Calculated properties

At the HSE06+D3 level, In4Ga2Te3Se3 (space group P3m1, No. 156) (-1.2% biaxial strain in the (0001) plane) shows a strain normal to the (0001) plane of 0.845 %. According to r²SCAN, the (100) surface of SrCoGa4 (space group Pmma, No. 51) (outermost layer a half layer of Ga, subsurface Ga and SrCoGa) has a surface energy of 1.19 J/m². At the r²SCAN level, K3NpO2F5 (space group I41/a) shows a distance to the next valence band of its spin of 0.00 eV and a distance to the valence top of the other spin of 1.18 eV. At the r2SCAN+rVV10 level, amorphous Ti52Si30La18 oxide (remark: a learned potential made the glass) shows a density of 3.954 g/cm³, a Young's modulus of 92.651 GPa, a mean coordination of the cations of 5.350, a mean bond length of 2.017 Å and a formation energy of -3.292 eV/atom. At the HSE06 with spin–orbit coupling level, LaZnPO (space group P4/nmm, No. 129) shows a undoped conductivity over relaxation time (900 K) of 0.0012 ×10¹⁸ per Ω m s. According to r2SCAN+rVV10, (O2)SnF5 (space group C2, No. 5) has a mean Bader basin volume (Sn) of 9.3 Å³, a mean Bader basin volume (O) of 11.3 Å³ and a mean Bader basin volume (F) of 15.2 Å³. According to r²SCAN, TiPdAgAl (space group F-43m) has a mean Bader charge (Ti) of 1.45 e, a mean Bader charge (Pd) of -1.65 e, a mean Bader charge (Ag) of -1.05 e and a mean Bader charge (Al) of 1.24 e. At the GGA-PBEsol level, ScCu4Cd (space group F-43m) (+2.4% biaxial strain in the (110) plane, other dimensions held) shows a lowest optical phonon at the zone centre (negative if imaginary) of 104.2 cm⁻¹. According to r²SCAN, the (001) surface of WIr2Al8 (space group Immm) (16.5 Å film) has a density of states within about 0.2 eV of the Fermi level of 0.334 states/eV per atom. According to r2SCAN+rVV10 and HSE06, C18H16MnN5O4 (space group P-1) has an electronic permittivity of 3.11, an ionic permittivity of 1.86, a refractive index of 1.76, a birefringence of 0.317, a reflectance below the gap of 0.076 and an electronic polarisability of 40.4 Å³ per formula unit. According to r²SCAN, Nb2AuAl (space group P4/mmm, No. 123) has a reflectance (450 nm) of 50 %, a reflectance (550 nm) of 53 %, a reflectance (633 nm) of 57 % and a reflectance (650 nm) of 58 %. At the r²SCAN level, SrTc2O8 (space group R-3, No. 148) (at 300 K) shows a cubic forces at classical thermal displacements percent of harmonic of 14. According to r²SCAN, CuZn2 (space group Cmcm, No. 63) has a volume of 12.9 Å³ per atom. According to r²SCAN, TiNb2Sn (space group P42/mmc, No. 131) has an interband ε2 (0.5 eV) of 82, an interband ε2 (0.75 eV) of 50, an interband ε2 (1 eV) of 38, an interband ε2 (1.25 eV) of 32, an interband ε2 (1.5 eV) of 29 and an interband ε2 (2 eV) of 23. At the GGA-PBEsol level, Sr3PbO4 (space group Amm2, No. 38) (+4.5% biaxial strain in the (100) plane, other dimensions held) shows an energy relative to the unstrained cell of 35.74 meV/atom and a mean in-plane stress, positive in tension of 6.360 GPa. According to r2SCAN+rVV10, a film of AuZn (110) (Pm-3m) on SrS (100) (Fm-3m), fit 2 has a shortest distance across of 2.45 Å and an interface dipole of 1.74 eV. At the r2SCAN+U level, Mg5Ni3O8 (space group R-3m, No. 166) shows a gap slope with pressure of 8.1 meV/GPa, a calculated gap slope with log volume of -1.49 eV, a calculated least direct gap slope with log volume of -1.61 eV, a log moment slope with log volume of 0.00 and a hydrostatic bulk modulus of 183 GPa. According to r²SCAN, Gd2Fe2I (space group P63/mmc, No. 194) has a calculated band gap of 0.00 eV. According to LDA, LaRh6Sn4 (space group P-6m2, No. 187) has a density of states within about 0.4 eV of the Fermi level of 0.501 states/eV per atom. According to r²SCAN, Mg3Au4Sn (space group Im-3m, No. 229) has a states at the Fermi level per eV per atom of its element (Au 5d) of 0.060, a states at the Fermi level per eV per atom of its element (Sn 5s) of 0.13 and a states at the Fermi level per eV per atom of its element (Sn 5p) of 0.37. According to r²SCAN, CaMg6Cu6 (space group Immm, No. 71) has a calculated band gap of 0.00 eV. According to r²SCAN, CuSc2B4O10 (space group P21/c, No. 14) (at 300 K) has a median free path (heat carriers) of 37 nm, a median speed (heat carriers) of 4.5 km/s and a median lifetime (heat carriers) of 8.4 ps. According to r2SCAN+rVV10, C2H6NaO3PSe (space group P21/c, No. 14) has an elastic constant (C44) of 4.6 GPa, an elastic constant (C55) of 7.1 GPa, an elastic constant (C66) of 12.4 GPa, an elastic constant (C15) of -0.7 GPa, an elastic constant (C25) of 1.8 GPa and an elastic constant (C35) of 4.2 GPa. According to r²SCAN, MgRhCuAu (space group F-43m, No. 216) has a reflectance (450 nm) of 51 %, a reflectance (550 nm) of 54 %, a reflectance (633 nm) of 60 % and a reflectance (650 nm) of 61 %.